Pt-Zn-Ag compound PtZnAg2 [P4mm]
functional: r2SCAN+SOC
density of states within about 0.2 eV of the Fermi level: 0.254 states/eV per atom
mean Fermi velocity: 10.47 10⁵ m/s

scandium oxide ScO2 [P-1], uniaxial strain ε = +2% along [001]
functional: DFT-r2SCAN
density of states within about 0.2 eV of the Fermi level: 0.310 states/eV per atom
energy relative to the unstrained cell: 1.852 meV/atom
uniaxial stress, positive in tension: 2.713 GPa

Pd-Au compound Pd3Au [I4/mmm]
functional: LAK
remark: doubtful
density of states within about 0.2 eV of the Fermi level: 1.620 states/eV per atom
mean Fermi velocity: 2.163 10⁵ m/s

YbHg2 [P6/mmm], (11-20) surface, 9.7 Å film
functional: DFT-PBEsol
remark: doubtful
density of states within about 0.2 eV of the Fermi level: 1.360 states/eV per atom